First-principles data

HSE06 + spin-orbit coupling gives SrCuSbTe3 (#11) a S_undoped(600 K) with DOS scattering of -695 μV K⁻¹ and a S_undoped(900 K) with DOS scattering of -442 μV K⁻¹.
r2SCAN + spin-orbit coupling gives indium(III) selenide (#9) (remark: The undoped crystal's own electrons and holes change the coefficient by 10 μV/K or more up to 10¹⁸ per cm³ at 900 K, and the second set's often at heavier doping and lower temperature too. Those values hang on the gap, and on giving electrons and holes the same relaxation time. r2SCAN usually makes a gap too narrow. HSE06 gives these bands a gap of 1.43 eV) a S_undoped(600 K) with DOS scattering of -835 μV K⁻¹ and a S_undoped(900 K) with DOS scattering of -548 μV K⁻¹.
r2SCAN + spin-orbit coupling predicts that hafnium disulfide (#194) (remark: The undoped crystal's own electrons and holes change the coefficient by 10 μV/K or more up to 10¹⁸ per cm³ at 900 K, and the second set's often at heavier doping and lower temperature too. Those values hang on the gap, and on giving electrons and holes the same relaxation time. r2SCAN usually makes a gap too narrow. HSE06 gives these bands a gap of 1.82 eV) has a S_undoped(900 K) with DOS scattering of -367 μV K⁻¹.
HSE06 + spin-orbit coupling gives Cu2CdSnSe2S2 (C2) a S_undoped(600 K) with DOS scattering of -690 μV K⁻¹ and a S_undoped(900 K) with DOS scattering of -450 μV K⁻¹.
r2SCAN + spin-orbit coupling gives BaMg5Si3 (Cmcm) (remark: The undoped crystal's own electrons and holes change the coefficient by 10 μV/K or more up to 10¹⁹ per cm³ at 300 K, up to 10²⁰ at 600 K and up to 10²⁰ at 900 K, and the second set's often at heavier doping and lower temperature too. Those values, of which some even have their sign reversed, hang on the overlap, and on giving electrons and holes the same relaxation time. r2SCAN can close a real gap. HSE06 gives these bands a gap of 0.07 eV) a S_undoped(300 K) with DOS scattering of 8 μV K⁻¹, a S_undoped(600 K) with DOS scattering of -10 μV K⁻¹ and a S_undoped(900 K) with DOS scattering of -16 μV K⁻¹.
r2SCAN + spin-orbit coupling gives Ag4Hg3Sn2Se9 (P1) (remark: The undoped crystal's own electrons and holes change the coefficient by 10 μV/K or more up to 10¹⁸ per cm³ at 600 K and up to 10¹⁹ at 900 K, and the second set's often at heavier doping and lower temperature too. Those values, of which some even have their sign reversed, hang on the gap, and on giving electrons and holes the same relaxation time. r2SCAN usually makes a gap too narrow. HSE06 gives these bands a gap of 0.95 eV) a S_undoped(300 K) with DOS scattering of -860 μV K⁻¹, a S_undoped(600 K) with DOS scattering of -422 μV K⁻¹ and a S_undoped(900 K) with DOS scattering of -271 μV K⁻¹.
HSE06 + spin-orbit coupling gives BiRhSe (bismuth rhodium selenide) (#198) a S_undoped(300 K) with DOS scattering of 777 μV K⁻¹, a S_undoped(600 K) with DOS scattering of 378 μV K⁻¹ and a S_undoped(900 K) with DOS scattering of 234 μV K⁻¹.
r2SCAN + spin-orbit coupling gives Ba3CrN3 (barium chromium nitride) (#176) (remark: The undoped crystal's own electrons and holes change the coefficient by 10 μV/K or more up to 10²⁰ per cm³ at 300 K, up to 10²¹ at 600 K and up to 10²¹ at 900 K, and the second set's often at heavier doping and lower temperature too. Those values, of which some even have their sign reversed, hang on the overlap, and on giving electrons and holes the same relaxation time. r2SCAN can close a real gap. HSE06 gives these bands no gap) a S_undoped(300 K) with DOS scattering of -19 μV K⁻¹, a S_undoped(600 K) with DOS scattering of -38 μV K⁻¹ and a S_undoped(900 K) with DOS scattering of -51 μV K⁻¹.
HSE06 + spin-orbit coupling predicts that orthorhombic copper zinc germanium sulfide has a S_undoped(900 K) with DOS scattering of -956 μV K⁻¹.
r2SCAN + spin-orbit coupling gives intermetallic SmAgPb (#186) (remark: The undoped crystal's own electrons and holes change the coefficient by 10 μV/K or more up to 10²⁰ per cm³ at 300 K, up to 10²⁰ at 600 K and up to 10²¹ at 900 K, and the second set's often at heavier doping and lower temperature too. Those values, of which some even have their sign reversed, hang on the overlap, and on giving electrons and holes the same relaxation time. r2SCAN can close a real gap. In the DFT code and without spin-orbit coupling, HSE06 gives these bands no gap) a S_undoped(300 K) with DOS scattering of 19 μV K⁻¹, a S_undoped(600 K) with DOS scattering of 40 μV K⁻¹ and a S_undoped(900 K) with DOS scattering of 36 μV K⁻¹.
r2SCAN + spin-orbit coupling gives β-PtO2 (Pnnm) (remark: The undoped crystal's own electrons and holes change the coefficient by 10 μV/K or more up to 10¹⁸ per cm³ at 600 K and up to 10²⁰ at 900 K, and the second set's often at heavier doping and lower temperature too. Those values, of which some even have their sign reversed, hang on the gap, and on giving electrons and holes the same relaxation time. r2SCAN usually makes a gap too narrow. HSE06 gives these bands a gap of 2.04 eV) a S_undoped(600 K) with DOS scattering of -120 μV K⁻¹ and a S_undoped(900 K) with DOS scattering of -234 μV K⁻¹.
r2SCAN + spin-orbit coupling predicts that intermetallic YNbPd2Sn2 (#31) (remark: The undoped crystal's own electrons and holes change the coefficient by 10 μV/K or more up to 10¹⁹ per cm³ at 600 K and up to 10²⁰ at 900 K, and the second set's often at heavier doping and lower temperature too. Those values, of which some even have their sign reversed, hang on the gap, and on giving electrons and holes the same relaxation time. HSE06 gives these bands a gap of 0.54 eV) has a S_undoped(300 K) with DOS scattering of -162 μV K⁻¹, a S_undoped(600 K) with DOS scattering of -147 μV K⁻¹ and a S_undoped(900 K) with DOS scattering of -123 μV K⁻¹.
r2SCAN + spin-orbit coupling predicts that AgGaP2S6 (#5) has a S_undoped(900 K) with DOS scattering of -706 μV K⁻¹.
HSE06 + spin-orbit coupling gives NaCuZrS3 (sodium copper zirconium sulfide) (#63) a S_undoped(900 K) with DOS scattering of 268 μV K⁻¹.
r2SCAN + spin-orbit coupling gives NdPdAs (P63/mmc) (remark: The undoped crystal's own electrons and holes change the coefficient by 10 μV/K or more up to 10²⁰ per cm³ at 300 K, up to 10²¹ at 600 K and up to 10²¹ at 900 K, and the second set's often at heavier doping and lower temperature too. Those values, of which some even have their sign reversed, hang on the overlap, and on giving electrons and holes the same relaxation time. r2SCAN can close a real gap. In the DFT code and without spin-orbit coupling, HSE06 gives these bands no gap) a S_undoped(300 K) with DOS scattering of 68 μV K⁻¹, a S_undoped(600 K) with DOS scattering of 104 μV K⁻¹ and a S_undoped(900 K) with DOS scattering of 92 μV K⁻¹.
r2SCAN + spin-orbit coupling predicts that Pd2As (palladium arsenide) (#36) (remark: The undoped crystal's own electrons and holes change the coefficient by 10 μV/K or more up to 10²¹ per cm³ at 300 K, up to 10²¹ at 600 K and up to 10²¹ at 900 K, and the second set's often at heavier doping and lower temperature too. Those values, of which some even have their sign reversed, hang on the overlap, and on giving electrons and holes the same relaxation time. r2SCAN can close a real gap. HSE06 gives these bands no gap) has a S_undoped(300 K) with DOS scattering of -1 μV K⁻¹, a S_undoped(600 K) with DOS scattering of -10 μV K⁻¹ and a S_undoped(900 K) with DOS scattering of -17 μV K⁻¹.